Within r2SCAN meta-GGA, rock-salt YN (Fm-3m) is found to have an average linear thermal expansion coefficient at 300 K of 8.5 10⁻⁶/K, a mean coefficient of linear thermal expansion from 300 to 1000 K of 9.4 10⁻⁶/K, an αL (full QHA, 300 K) of 8.8 10⁻⁶/K, a Grüneisen parameter γ at 300 K of 1.81, a thermal pressure slope αV·KT at 300 K of 4.2 MPa/K and a zero-point volume expansion of 0.56 % of volume.
Ca3Mo2Si4O14 (C2/c) was studied in r²SCAN+U shifted to the HSE06 gap, where its photon energy at which the direct absorption coefficient reaches 1 μm⁻¹ equals 3.94 eV, its calculated excess of the optical onset over the energy gap equals 0.74 eV, its photon energy at which the direct absorption coefficient reaches 10 μm⁻¹ equals 4.27 eV, its direct contribution to the absorption coefficient at 589 nm equals 0.00 per μm and its η_max of an ideal 0.5 μm thick solar cell (direct transitions only) equals 0.1 %.
Within r2SCAN meta-GGA, Y2Pd2Ag (P4/mbm) is found to have a real part of the dielectric function at 633 nm of -2.9 and an imaginary dielectric function ε2(633 nm) of 10.
Within r2SCAN meta-GGA, the (110) surface plane of MgCdZn2S4 (I-42m) (Zn2S2 termination above MgCdS2 and, on the other side, MgCdS2 termination above Zn2S2) is found to have a mean surface energy γ of 0.55 J/m2 and an average of the principal surface stresses (mean of both faces, tension positive) of 0.2 N/m.
Y3Cu4Sn2Si2 (Immm) was studied in r2SCAN meta-GGA, where its 400–700 nm absorption cross section per volume of a sphere in water in the small-particle limit equals 13 μm²/μm³ and its 700–1350 nm absorption cross section per volume of a sphere in water in the small-particle limit equals 4.9 μm²/μm³.
Within r²SCAN+rVV10, the V (100)/ML Bi2Te3 junction (remark: the sheet didn't stay whole) is found to have an unrelaxed interfacial cleavage energy of 4.236 J/m2, an interlayer distance of 1.839 Å, a WF of the contact of 3.870 eV and a vacuum level (VL) shift due to the added sheet of 0.828 eV.
Within r2SCAN meta-GGA, AgGa3(BO3)4 (R32) is found to have an average Bader volume per Ag atom of 15.1 Å^3, an average Bader volume per Ga atom of 6.8 Å^3, an average Bader volume per B atom of 1.4 Å^3 and an average Bader volume per O atom of 12.5 Å^3.
Within r2SCAN meta-GGA, the (31-2) surface plane of graţianite (Bi2MnS4) (S termination above Bi, S and BiS2, from the bulk band edges) is found to have a conduction band minimum below the vacuum level of 3.46 eV.
HfTi2C2 (R-3m) was studied in r2SCAN meta-GGA, where its ΔHf equals -0.89 eV/atom.
Y8As3NSe4 (R-3m) was studied in r2SCAN meta-GGA, where its magnitude of e²qQ/h at the N site equals 0.216 MHz and its position of the highest-frequency peak in the nitrogen NQR spectrum equals 0.162 MHz.
Within Boltzmann equation in PET-MAD, on a structure that the potential relaxed and DFT didn't, CaGa2GeN4 (Pmn21) (temperature: 300) is found to have a wave-like tunneling fraction of κL at 300 K from the Boltzmann transport equation with a machine learning potential of 0.87 %, a 4ph share of the total scattering rate of heat-carrying phonons at 300 K (phonon BTE with an ML potential) of 3.1 %, a Λ50 at 300 K (phonon BTE, MLIP) of 127.0 nm, a MLIP lattice thermal conductivity in the a direction at 300 K from the phonon BTE of 27.31 W/m-K, a κL along b at 300 K (BTE, MLIP) of 19.83 W/m-K and a c-axis lattice thermal conductivity at 300 K from the Boltzmann transport equation with a machine-learned potential of 31.17 W/m-K.
Within r²SCAN+rVV10, W2MnSe4Te2 (P3m1) (remark: not the ground state) is found to have a mass density of 8.015 g/cm^3, an average nearest-neighbor distance of 2.588 Å, a lattice constant a of 3.386 Å, a unit cell dimension c of 20.73 Å and an avg. NN distance at the Mn site (6 neighbors) of 2.667 Å.
Within r2SCAN meta-GGA, LaPd2Zn9 (I41/amd) is found to have a principal component of the electric field gradient at the lanthanum site of -1.33 ×10²¹ V/m², an EFG asymmetry parameter η at the La site of 0.00, a magnitude of e²qQ/h at the La site of 6.61 MHz, a position of the highest-frequency peak in the lanthanum NQR spectrum of 1.42 MHz, a principal component of the electric field gradient at the palladium site of 3.59 ×10²¹ V/m² and an EFG asymmetry parameter η at the Pd site of 0.71.
Within r2SCAN meta-GGA, Ni9CuSb2 (P4/mmm) is found to have a magnitude of e²qQ/h at the Sb site of 21.6 MHz and a position of the highest-frequency peak in the antimony NQR spectrum of 6.47 MHz.
Mn3Pd5 (Cmmm) was studied in r2SCAN meta-GGA, where its ΔHf equals -0.48 eV/atom.
SnBSe3 (P1) was studied in r²SCAN+rVV10, where its average partial charge on tin by Bader partitioning equals 0.91 e, its average partial charge on boron by Bader partitioning equals 0.79 e and its average partial charge on selenium by Bader partitioning equals -0.56 e.
Within r²SCAN+rVV10 with HSE06 band edges, Cs on Ag's site in CsAgCl2 (Cmcm) (in the growth that favours it most) is found to have a ΔHf (EF = E_VBM + Eg/2) of 1.45 eV.
Within r2SCAN meta-GGA, amorphous Co70B30 (remark: a learned potential made the glass) is found to have an isochoric specific heat capacity from harmonic phonons at 100 K of 0.217 kJ/(kg K), an isochoric specific heat capacity from harmonic phonons at 150 K of 0.320 kJ/(kg K), an isochoric specific heat capacity from harmonic phonons at 200 K of 0.388 kJ/(kg K), an isochoric specific heat capacity from harmonic phonons at 250 K of 0.433 kJ/(kg K), an isochoric specific heat capacity from harmonic phonons at 300 K of 0.464 kJ/(kg K) and an isochoric specific heat capacity from harmonic phonons at 400 K of 0.500 kJ/(kg K).
Ba2AsTe4 (P21/m) was studied in r²SCAN+rVV10, where its elastic stiffness C44 equals 16.0 GPa, its elastic stiffness C55 equals 16.9 GPa, its elastic stiffness C66 equals 8.5 GPa, its elastic stiffness C25 equals 3.4 GPa and its elastic stiffness C35 equals 8.8 GPa.
Within SCAN, MgCd3S3Se (P3m1) is found to have a calculated energy band gap of 1.44 eV.
Cs2Sn2W3O12 (P213) was studied in r2SCAN meta-GGA, where its mass density equals 5.37 g/cm^3, its energy above the lowest-energy combination of other phases equals 75 meV atom⁻¹ and its cohesive energy of the solid equals 5.59 eV/atom.
Within r2SCAN meta-GGA, Zr4CuAl (P4/mcc) is found to have a magnetisation μ0M of 0.053 T and a Fermi-level spin polarization of -4 %.
Ba2MgIn3 (Cm) (at 0.5 GPa) was studied in DFT (PBEsol) (remark: without LO-TO splitting), where its highest-frequency Γ mode without LO–TO splitting equals 220 cm⁻¹.
RbCoPuCl6 (P312) was studied in r²SCAN+U, where its magnitude of e²qQ/h at the Co site equals 80.9 MHz, its position of the highest-frequency peak in the cobalt NQR spectrum equals 17.3 MHz, its principal component of the electric field gradient at the chlorine site equals -6.03 ×10²¹ V/m², its EFG asymmetry parameter η at the Cl site equals 0.79, its magnitude of e²qQ/h at the Cl site equals 11.9 MHz and its position of the highest-frequency peak in the chlorine NQR spectrum equals 6.54 MHz.